NdNi2As2 in P4/nmm; GGA-PBE; unit-cell volume (10 atoms) 168.6 Å³
CsLiWO4 in F-43m; HSE; unit cell volume (28 atoms) 607.9 Å³
Ti2ZrN3 in I4/mmm; GGA-PBEsol; unit cell volume (Z = 2) 123.4 Å³; volume per atom 10.28 Å³
Na6OTe2 in P-3m1; GGA-PBEsol; unit cell volume (9 atoms) 207.9 Å³
WSiC2 in P63mc; r2SCAN+rVV10+SOC; unit cell volume (8 atoms) 92.52 Å³; volume per atom 11.56 Å³
Li2SrGeS4 in I-42m; r2SCAN+rVV10; unit-cell volume 331.5 Å³; number of atoms in the cell 16; volume per atom 20.72 Å³
CrNb3Zr2N6 in P3m1; MACE-MPA-0 (machine-learned potential); volume of the unit cell (Z = 1) 131.8 Å³
TaRuBiO7 in Imma; r2SCAN+rVV10; unit cell volume 563.6 Å³; number of atoms in the cell 40
Nb3Ti3Ge2Si in P-62m; rSCAN; volume of the conventional unit cell (Z = 1) 146.5 Å³
Hf2TiSe6 in C2/m; r2SCAN+D3(BJ); unit cell volume 435.1 Å³; number of formula units Z 2
TiLaAs in P4/nmm; MS-PBEl; volume of the conventional unit cell 135.3 Å³; number of formula units Z 2; volume per atom 22.55 Å³
GdCoC2 in Cc; SevenNet-l3i5 (machine-learned potential); unit cell volume (16 atoms) 199.0 Å³
SbNO in Cc; r²SCAN; unit-cell volume 241.4 Å³; number of atoms in the cell 12
4H-Si; GGA-PBE; volume of the unit cell 163.4 Å³; number of atoms in the cell 8; volume per atom 20.42 Å³
Zn3Cs2S4 in Ibam; r²SCAN; unit cell volume (36 atoms) 928.4 Å³
AgLaSi in P-62m; r²SCAN; unit cell volume (Z = 3) 206.4 Å³